DFT results

r²SCAN predicts that BaAg8In4 [I4/mmm] has a colour CIELAB (L*) of 87, a colour CIELAB (a*) of 2, a colour CIELAB (b*) of 2 and a colour CIELAB (C*) of 3.

r²SCAN gives HfNbMo6 [Amm2] a colour CIELAB (L*) of 82, a colour CIELAB (a*) of -1, a colour CIELAB (b*) of 2 and a colour CIELAB (C*) of 2.

r²SCAN predicts that CaSi₂ [#212] has a colour CIELAB (L*) of 77, a colour CIELAB (a*) of 0.00, a colour CIELAB (b*) of 2 and a colour CIELAB (C*) of 2.

r²SCAN predicts that IrGa₅ [#140] has a colour CIELAB (L*) of 78, a colour CIELAB (a*) of -2, a colour CIELAB (b*) of -5 and a colour CIELAB (C*) of 5.

r²SCAN predicts that Rh₄BeSi₂ [#123] has a colour CIELAB (L*) of 75, a colour CIELAB (a*) of 2, a colour CIELAB (b*) of 4 and a colour CIELAB (C*) of 5.

r²SCAN gives ScPd₆In₈ [#148] a colour CIELAB (L*) of 81, a colour CIELAB (a*) of -2, a colour CIELAB (b*) of -3 and a colour CIELAB (C*) of 4.

r²SCAN gives Y₂MgRh₂ [#15] a colour CIELAB (L*) of 76, a colour CIELAB (a*) of 1, a colour CIELAB (b*) of -2 and a colour CIELAB (C*) of 2.

r²SCAN predicts that Sc₃MgNi₄ [#166] has a colour CIELAB (L*) of 69, a colour CIELAB (a*) of 7, a colour CIELAB (b*) of 2 and a colour CIELAB (C*) of 7.

r²SCAN predicts that Ru₂Ir₃ [#11] has a colour CIELAB (L*) of 86, a colour CIELAB (a*) of -2, a colour CIELAB (b*) of -4 and a colour CIELAB (C*) of 4.

r²SCAN gives Ca₃Ag₂Zn₄ [#12] a colour CIELAB (L*) of 86, a colour CIELAB (a*) of 2, a colour CIELAB (b*) of -4 and a colour CIELAB (C*) of 4.

r²SCAN gives Zr2CoAl3 [P63/mmc] a colour CIELAB (L*) of 78, a colour CIELAB (a*) of -1, a colour CIELAB (b*) of 3 and a colour CIELAB (C*) of 3.

r²SCAN gives Ag5BrCl5 [C2/m] a colour CIELAB (L*) of 32, a colour CIELAB (a*) of -4, a colour CIELAB (b*) of -9 and a colour CIELAB (C*) of 10.

r²SCAN gives Cr₂AlSi₃ [#99] a colour CIELAB (L*) of 73, a colour CIELAB (a*) of -1, a colour CIELAB (b*) of -1 and a colour CIELAB (C*) of 1.

r²SCAN gives VGa12Al6 [R-3] a colour CIELAB (L*) of 88, a colour CIELAB (a*) of 1, a colour CIELAB (b*) of -1 and a colour CIELAB (C*) of 1.

r²SCAN predicts that Mg₆IrZn [#139] has a colour CIELAB (L*) of 87, a colour CIELAB (a*) of 1, a colour CIELAB (b*) of 1 and a colour CIELAB (C*) of 1.

r²SCAN predicts that Hf2SnP [P63/mmc] has a colour CIELAB (L*) of 76, a colour CIELAB (a*) of 1, a colour CIELAB (b*) of 1 and a colour CIELAB (C*) of 1.

r²SCAN predicts that Mg₃AgZn₂ [#123] has a colour CIELAB (L*) of 93, a colour CIELAB (a*) of 3, a colour CIELAB (b*) of -2 and a colour CIELAB (C*) of 4.

r²SCAN+rVV10 gives LaAsSe [#11] a colour CIELAB (L*) of 66, a colour CIELAB (a*) of 1, a colour CIELAB (b*) of -5 and a colour CIELAB (C*) of 5.

r²SCAN predicts that MgGaSb [#62] has a colour CIELAB (L*) of 85, a colour CIELAB (a*) of -1, a colour CIELAB (b*) of 1 and a colour CIELAB (C*) of 2.

r²SCAN gives TbRhIn [#189] a colour CIELAB (L*) of 75, a colour CIELAB (a*) of -1, a colour CIELAB (b*) of -6 and a colour CIELAB (C*) of 6.

r²SCAN gives L12 YbIn₃ a colour CIELAB (L*) of 92, a colour CIELAB (a*) of 0.00, a colour CIELAB (b*) of 1 and a colour CIELAB (C*) of 1.

r²SCAN predicts that CaLa₂Ni₄In₂ [#12] has a colour CIELAB (L*) of 78, a colour CIELAB (a*) of -1, a colour CIELAB (b*) of 1 and a colour CIELAB (C*) of 2.

r²SCAN+U gives CoPdO₂ delafossite a colour CIELAB (L*) of 64, a colour CIELAB (a*) of 4, a colour CIELAB (b*) of -6 and a colour CIELAB (C*) of 7.

r²SCAN predicts that ErH3 [P-3c1] has a colour CIELAB (L*) of 58, a colour CIELAB (a*) of 1, a colour CIELAB (b*) of -4 and a colour CIELAB (C*) of 4.

r²SCAN predicts that Sr₂RhPdH₆ [#139] has a colour CIELAB (L*) of 83, a colour CIELAB (a*) of -9, a colour CIELAB (b*) of 43 and a colour CIELAB (C*) of 44.

r²SCAN gives Ca₂Ni₂In [#15] a colour CIELAB (L*) of 81, a colour CIELAB (a*) of -1, a colour CIELAB (b*) of 6 and a colour CIELAB (C*) of 6.

r²SCAN+rVV10 gives ZrTeS [#160] a colour CIELAB (L*) of 69, a colour CIELAB (a*) of 7, a colour CIELAB (b*) of 18 and a colour CIELAB (C*) of 19.

r²SCAN gives Y₃Au₄Zn₇ [#12] a colour CIELAB (L*) of 82, a colour CIELAB (a*) of 4, a colour CIELAB (b*) of 5 and a colour CIELAB (C*) of 6.

r²SCAN gives FeCu4ZnAl2 [P4/mmm] a colour CIELAB (L*) of 75, a colour CIELAB (a*) of 3, a colour CIELAB (b*) of -5 and a colour CIELAB (C*) of 6.

r²SCAN gives Nb₂AuGa [#123] a colour CIELAB (L*) of 78, a colour CIELAB (a*) of 0.00, a colour CIELAB (b*) of 4 and a colour CIELAB (C*) of 4.

r²SCAN predicts that Ru₅Pt [#38] has a colour CIELAB (L*) of 87, a colour CIELAB (a*) of 0.00, a colour CIELAB (b*) of -1 and a colour CIELAB (C*) of 1.

r²SCAN predicts that Zr₄MoZn₃ [#123] has a colour CIELAB (L*) of 77, a colour CIELAB (a*) of 1, a colour CIELAB (b*) of 0.00 and a colour CIELAB (C*) of 1.